We ran DFT (r2SCAN) on La₃Ni₂IrZn₃ in P6̄2m, #189 and found that its E_form is -0.43 eV/atom.
When BiMn2O6 in P-31m is calculated with DFT (r2SCAN), the rigidity modulus is 88 GPa and the Young modulus is 224 GPa.
When Co₈Si in I4/mmm, #139 is calculated with DFT (r2SCAN), the computed band gap Eg is 0.00 eV.
We ran hybrid DFT (HSE06) on Co_Ta in HoTaO₄ in C2/c, #15 (remark: 4f levels left out) and found that its transition level ε(-/2-) measured from the VBM is 1.77 eV, its transition level ε(-/2-) measured down from the CBM is 3.94 eV, its transition level ε(2-/3-) measured from the VBM is 3.19 eV and its transition level ε(2-/3-) measured down from the CBM is 2.53 eV.
We ran hybrid DFT (HSE06) on ErSCl in Pmmn, #59 and found that its optical permittivity ε_opt is 4.05, its real part of the refractive index is 2.01, its refractive index anisotropy (Δn) is 0.298, its reflectance R (hν < Eg) is 0.113 and its electronic polarizability is 9.29 Å³ per formula unit.
When Na₂TlTbCl₆ in R3, #146 is calculated with r2SCAN+rVV10, the E_form is -2.17 eV/atom.
When Sc₄NiZn₃ in P4/mmm, #123 is calculated with DFT (r2SCAN), the real relative permittivity (n² − k²) at 633 nm is 0.74 and the imaginary permittivity ε″ at 633 nm is 13.
When Ta3Ru3Pd2 in Pmmm (-0.75% biaxial strain in the (100) plane) is calculated with DFT-PBEsol, the mean atomic volume is 15.0 Å³ per atom.